DFT results

Task: estimate the DFT-LDA result for Zn$_{5}$CdTe$_{6}$ in P31m.
Answer: unit cell volume 339.4 Å³ and number of atoms in the cell 12

Task: estimate the PBE+D3(BJ) result for ZrSnSe$_{3}$Te in P3m1.
Answer: volume of the conventional unit cell (6 atoms) 156.5 Å³ and volume per atom 26.08 Å³

Task: estimate the EAM (force field) result for Ti$_{3}$Cu in Pm$\bar{3}$m.
Answer: cell volume V (4 atoms) 65.51 Å³

Q: What does r2SCAN+rVV10 give for UTeI in Pmmn?
A: The unit cell volume is 247.0 Å³ and the number of formula units Z is 2.

Task: estimate the MACE-MPA-0 (machine-learned potential) result for Zn$_{3}$SiTe in Pmmm (remark: doubtful: it relaxed to a cell whose proportions differ from the given one's by over 8%).
Answer: unit-cell volume (Z = 1) 113.0 Å³

Task: estimate the rev-vdW-DF2 result for orthorhombic LaTaO$_{4}$.
Answer: unit cell volume 326.8 Å³ and number of atoms in the cell 24

Q: What does DFT (PBE) give for VRuC in Pmma?
A: The unit-cell volume is 189.7 Å³ and the number of formula units Z is 6.

Task: estimate the DFT (PBEsol) result for LuGaO$_{3}$ in Cm.
Answer: cell volume (20 atoms) 325.8 Å³

Q: What does HSEsol give for Cs$_{2}$SrMnI$_{2}$Br$_{4}$ in I4/mmm?
A: The unit cell volume is 762.6 Å³ and the number of formula units Z is 2.

Task: estimate the SevenNet-l3i5 (machine-learned potential) result for Au$_{4}$Ag$_{3}$ in Immm.
Answer: unit-cell volume (Z = 2) 253.0 Å³ and volume per atom 18.07 Å³

Q: What does HSE06 hybrid DFT give for Y$_{3}$ScAs$_{3}$S in Amm2?
A: The volume of the unit cell (Z = 2) is 363.5 Å³.

Task: estimate the PET-OMat-S (machine-learned potential) result for MnFe$_{4}$Al$_{3}$ in P4/mmm.
Answer: cell volume 92.66 Å³, number of atoms in the cell 8 and volume per atom 11.58 Å³

Task: estimate the r2SCAN meta-GGA result for ScZr$_{4}$Co$_{2}$Ni$_{3}$Sn$_{5}$ in C2.
Answer: unit cell volume (Z = 2) 580.2 Å³ and volume per atom 19.34 Å³

Q: What does DFT (PBEsol) give for HfZr$_{2}$Rh$_{6}$Ga$_{3}$ in Immm?
A: The unit cell volume is 364.5 Å³ and the number of formula units Z is 2.

Q: What does rVV10 give for Sn$_{4}$Te$_{4}$SeS in P2/m?
A: The unit cell volume is 305.6 Å³ and the number of formula units Z is 1.

Q: What does PET-OMat-S+D3(BJ) (machine-learned potential) give for K$_{2}$ClBr in R$\bar{3}$m?
A: The unit cell volume (hexagonal axes) is 396.2 Å³ and the number of atoms in the cell is 12.

Q: What does PET-OMat-S (machine-learned potential) give for ZrNbCN in R3m?
A: The volume of the conventional unit cell (hexagonal axes, 12 atoms) is 142.5 Å³.

Task: estimate the DFT (PBEsol) result for SrRhPb$_{3}$ in I4mm.
Answer: unit cell volume 277.9 Å³, number of formula units Z 2 and volume per atom 27.79 Å³

Task: estimate the r2SCAN meta-GGA result for Hg$_{3}$Zn$_{5}$Se$_{8}$ in Pm.
Answer: unit cell volume 401.1 Å³, number of formula units Z 1 and volume per atom 25.07 Å³

Task: estimate the DFT (PBE) result for Sc2InAlO6 in R3.
Answer: conventional cell volume (hexagonal axes, 30 atoms) 340.1 Å³ and volume per atom 11.34 Å³

Q: What does DFT (PBEsol) give for Ca5Bi2O2 in P4/mmm?
A: The unit cell volume (9 atoms) is 212.1 Å³.

Task: estimate the r2SCAN meta-GGA result for PbSnO$_{3}$ in R$\bar{3}$.
Answer: cell volume V (hexagonal axes, 30 atoms) 515.6 Å³ and volume per atom 17.19 Å³

Q: What does PET-OMAD-S (machine-learned potential) give for KAuH$_{2}$S$_{2}$ in Pm?
A: The volume of the conventional unit cell (6 atoms) is 113.6 Å³.

Q: What does DFT (PBEsol) give for Ag$_{2}$CuHgAs$_{2}$S$_{6}$ in P1?
A: The unit-cell volume is 239.1 Å³, the number of formula units Z is 1 and the volume per atom is 19.92 Å³.

Task: estimate the r2SCAN+D3(BJ) result for stibnite (Sb$_{2}$S$_{3}$).
Answer: volume of the conventional unit cell 492.2 Å³ and number of atoms in the cell 20

Q: What does r2SCAN meta-GGA give for Ba$_{4}$SrTa$_{4}$O$_{15}$ in P$\bar{3}$m1?
A: The unit cell volume is 342.0 Å³ and the number of atoms in the cell is 24.

Task: estimate the r2SCAN+D3(BJ) result for AuI in P42/ncm.
Answer: volume of the unit cell (Z = 4) 258.9 Å³ and volume per atom 32.36 Å³

Task: estimate the rev-vdW-DF2 result for ScOCl in R$\bar{3}$m.
Answer: volume of the conventional unit cell (hexagonal axes) 293.2 Å³ and number of atoms in the cell 18

Task: estimate the r2SCAN meta-GGA result for Sc$_{2}$TaMoC$_{4}$ in Imma.
Answer: volume of the unit cell 364.2 Å³, number of formula units Z 4 and volume per atom 11.38 Å³

Q: What does DFT-LDA give for Zr$_{2}$InTe$_{3}$ in P$\bar{3}$m1?
A: The unit cell volume is 161.2 Å³ and the number of formula units Z is 1.

Task: estimate the r2SCAN+rVV10 result for AgBiF$_{4}$ in P4/mmm.
Answer: unit cell volume (Z = 1) 89.58 Å³

Task: estimate the SevenNet-l3i5+D3(BJ) (machine-learned potential) result for HfTiI$_{8}$ in P2.
Answer: unit-cell volume 375.7 Å³, number of atoms in the cell 10 and volume per atom 37.57 Å³